{"compound": "orthorhombic intermetallic Mg2NbIr3", "space_group": "Cmmm", "method": "r2SCAN meta-GGA", "elastic constant (C44) [GPa]": 114, "elastic constant (C55) [GPa]": 114, "elastic constant (C66) [GPa]": 51.3}
{"compound": "SnIrS4", "space_group": "P2/m", "method": "r2SCAN+rVV10", "elastic constant (C44) [GPa]": 4.8, "elastic constant (C55) [GPa]": 12.8, "elastic constant (C66) [GPa]": 55.5, "elastic constant (C15) [GPa]": 0.8, "elastic constant (C25) [GPa]": -14.6, "elastic constant (C35) [GPa]": 1.6}
{"compound": "triclinic Co3OF5", "space_group": "P-1", "method": "r2SCAN+U", "elastic constant (C24) [GPa]": -32.0, "elastic constant (C25) [GPa]": -10.9, "elastic constant (C26) [GPa]": -27.2, "elastic constant (C34) [GPa]": -1.9, "elastic constant (C35) [GPa]": -3.7, "elastic constant (C36) [GPa]": 16.6}
{"compound": "rhombohedral AgRuO3 (silver ruthenium oxide)", "space_group": "R-3", "method": "r2SCAN meta-GGA", "remark": "elastically unstable", "elastic constant (C11) [GPa]": 204, "elastic constant (C12) [GPa]": 114, "elastic constant (C13) [GPa]": 79.4, "elastic constant (C33) [GPa]": 111, "elastic constant (C44) [GPa]": -1.3, "elastic constant (C14) [GPa]": 6.0}